Computed values

When InGaPAs [#115] is calculated with GFN1-xTB (tight binding), the volume of the conventional unit cell is 196.2 Å³ and the number of atoms in the cell is 8.

When NbMo [#221] is calculated with r2SCAN, the volume of the unit cell (2 atoms) is 33.36 Å³.

We ran PBEsol on B4BiAsSb2 [Amm2] and found that its cell volume is 278.2 Å³ and its number of formula units Z is 2.

When chalcopyrite copper indium sulfide is calculated with HSE06, the unit-cell volume is 343.9 Å³ and the number of atoms in the cell is 16.

When LiGe2As3 [#44] is calculated with r2SCAN+SOC, the volume of the conventional unit cell is 276.1 Å³, the number of formula units Z is 2 and the volume per atom is 23.01 Å³.

When LaYO3 (lanthanum yttrium oxide) [#12] is calculated with HSE06, the cell volume (20 atoms) is 299.7 Å³.

When MnS2 [Pnnm] is calculated with SevenNet-l3i5 (machine-learned potential), the cell volume V (6 atoms) is 85.05 Å³.

When Hf3TaAl2C2 [#164] is calculated with PET-MAD-S 1.6 (machine-learned potential), the cell volume V (16 atoms) is 252.9 Å³.

When C8H3ClN4S4 [#14] is calculated with r2SCAN+rVV10, the unit cell volume is 1099 Å³ and the number of formula units Z is 4.

When Mo2As2P [Cm] is calculated with PBEsol, the unit cell volume (20 atoms) is 325.7 Å³ and the volume per atom is 16.29 Å³.

When Zr4AlAs [#107] is calculated with r2SCAN, the cell volume V (Z = 2) is 243.8 Å³ and the volume per atom is 20.32 Å³.

We ran r2SCAN on Th2O(PO4)2 (dithorium oxide phosphate) [#64] and found that its conventional cell volume is 863.7 Å³, its number of atoms in the cell is 52 and its volume per atom is 16.61 Å³.

We ran PBEsol on AgScS2 [P3m1] and found that its volume of the unit cell (4 atoms) is 80.31 Å³.

When RbMn2PO [#107] is calculated with r2SCAN+rVV10, the cell volume is 192.9 Å³ and the number of formula units Z is 2.

When Mg4Au5Hg2 [I4/mmm] is calculated with r2SCAN, the volume of the conventional unit cell is 408.3 Å³, the number of formula units Z is 2 and the volume per atom is 18.56 Å³.

When omega-phase titanium is calculated with PBE, the conventional cell volume (3 atoms) is 51.45 Å³ and the volume per atom is 17.15 Å³.

When Li2AgF3 [#164] is calculated with PET-OMAD-S (machine-learned potential), the unit cell volume (6 atoms) is 59.29 Å³.

We ran PET-OMAD-S (machine-learned potential) on CdO [P63/mmc] and found that its volume of the unit cell (Z = 2) is 60.96 Å³.

When AgMnTiSe4 [#74] is calculated with PBEsol, the volume of the unit cell is 600.0 Å³ and the number of formula units Z is 4.

We ran r2SCAN on TlRu(HF2)F4 [P1] and found that its conventional cell volume is 137.2 Å³, its number of formula units Z is 1 and its volume per atom is 15.25 Å³.

We ran PBEsol+D3(BJ) on InGaN2 [P4/mmm] and found that its conventional cell volume is 43.72 Å³ and its number of formula units Z is 1.

We ran MACE-MPA-0 (machine-learned potential) on Al4P3As [R3m] and found that its volume of the conventional unit cell (hexagonal axes) is 511.0 Å³ and its number of formula units Z is 3.

When BaSnV2O8 [#164] is calculated with r2SCAN, the unit cell volume is 196.8 Å³, the number of formula units Z is 1 and the volume per atom is 16.40 Å³.

When Ag8SF6 [#148] is calculated with r2SCAN, the cell volume V (hexagonal axes) is 715.4 Å³ and the number of formula units Z is 3.